Ga2TeS2 (Cc)
functional: HSE06 hybrid DFT
calculated smallest direct gap: 1.39 eV
bandgap calculated with spin–orbit coupling (SOC): 1.32 eV
calculated SOC-corrected minimum direct gap: 1.38 eV

Tl2SrFeBr6 (P-1)
functional: r²SCAN+U+rVV10
calculated smallest direct gap: 3.18 eV
bandgap calculated with spin–orbit coupling (SOC): 3.08 eV

ScInIrO$_6$ (P$\bar{3}$1c)
functional: r2SCAN meta-GGA
calculated smallest direct gap: 0.67 eV
bandgap calculated with spin–orbit coupling (SOC): 0.49 eV

MgAlO(PO$_4$) (P2$_1$/c)
functional: GW (G0W0 from r²SCAN)
calculated smallest direct gap: 8.92 eV
Z$_{VBM}$: 0.82
CBM quasiparticle weight Z: 0.88

SrAg$_2$HfF$_8$ (Pmmm)
functional: HSE06 hybrid DFT
calculated smallest direct gap: 4.51 eV
bandgap calculated with spin–orbit coupling (SOC): 4.38 eV
calculated SOC-corrected minimum direct gap: 4.43 eV

Ba$_9$Ge$_4$O (I4/m)
functional: HSE06 hybrid DFT
calculated smallest direct gap: 0.56 eV
bandgap calculated with spin–orbit coupling (SOC): 0.44 eV

Cs2Ba(O2)2 (I-42d)
functional: HSE06 hybrid DFT
calculated smallest direct gap: 4.22 eV
bandgap calculated with spin–orbit coupling (SOC): 4.11 eV

MnSbSe$_2$I (C2/m)
functional: HSE06 hybrid DFT
calculated smallest direct gap: 1.90 eV
bandgap calculated with spin–orbit coupling (SOC): 1.71 eV

Zn3Sn2O7 (Cmc21)
functional: HSE06 hybrid DFT
calculated smallest direct gap: 2.99 eV

Gd$_3$MgAlS$_7$ (P6$_3$)
functional: r2SCAN meta-GGA
calculated smallest direct gap: 2.61 eV

La$_2$SnO$_5$ (Pnma)
functional: HSE06 hybrid DFT
calculated smallest direct gap: 4.44 eV
bandgap calculated with spin–orbit coupling (SOC): 4.43 eV

Rb$_2$NpCl$_2$F$_4$ (C2/m)
functional: HSE06 hybrid DFT
calculated smallest direct gap: 4.09 eV

Fe$_4$Ti$_2$O$_9$ (P$\bar{1}$)
functional: HSE06 hybrid DFT
calculated smallest direct gap: 1.52 eV

Tl$_3$NdY$_2$Se$_6$ (C2/m)
functional: HSE06 hybrid DFT
remark: 4f levels left out
calculated smallest direct gap: 2.21 eV
bandgap calculated with spin–orbit coupling (SOC): 1.70 eV
calculated SOC-corrected minimum direct gap: 2.04 eV

Ba3La2Ti2Nb2O15 (P-3m1)
functional: r2SCAN meta-GGA
calculated smallest direct gap: 2.97 eV

Na$_3$RaAs$_2$ (Immm)
functional: HSE06 hybrid DFT
calculated smallest direct gap: 1.35 eV
bandgap calculated with spin–orbit coupling (SOC): 1.25 eV
calculated SOC-corrected minimum direct gap: 1.25 eV